[DFT-r2SCAN] B2Ca3N3 (Cmmm): formation energy = -0.95 eV/atom
[DFT-r2SCAN] BCRu6Th2 (Fm-3m), spin polarisation off: formation energy = -0.42 eV/atom
[DFT (LDA)] LiSbSr (P-62m): formation energy = -1.01 eV/atom
[DFT-HSE06] As2CaMg2 (P-3m1): formation energy = -1.07 eV/atom
[DFT-r2SCAN] Cu3O4 (Pnnm): formation energy = -0.62 eV/atom
[r²SCAN+rVV10] V2O5 (vanadium pentoxide) (C2/m): formation energy = -2.45 eV/atom; vs measured: V2O5 (Pmmn): formation enthalpy = -373 kcal/mol (298 K)
[optB86b-vdW] NaNbSe4Ta (P3m1): formation energy = -0.92 eV/atom
[r²SCAN+D4] VO(OH)2 (vanadyl hydroxide) (C2/c): formation energy = -1.87 eV/atom
[r²SCAN+rVV10] Eu2I6Pb (R-3m): formation energy = -1.47 eV/atom
[r²SCAN+rVV10] Li2PSbSr2 (P-6m2): formation energy = -1.11 eV/atom
[r²SCAN+U] F2Fe2O4V (P42/mnm): formation energy = -2.17 eV/atom
[r²SCAN+U] CrF3Ir2MnO5 (Pmn21): formation energy = -1.90 eV/atom
[DFT-r2SCAN] BiHo3N (Pm-3m): formation energy = -1.06 eV/atom
[DFT-r2SCAN] O4Pb2Tc (P42/mbc): formation energy = -1.44 eV/atom
[DFT-r2SCAN] Sr3Sn2O7 (I4/mmm): formation energy = -2.56 eV/atom
[optB86b-vdW] CaCO3 (P-62c): formation energy = -2.38 eV/atom; vs measured: CaCO3 (trigonal, R-3c): formation enthalpy = -1207 kJ/mol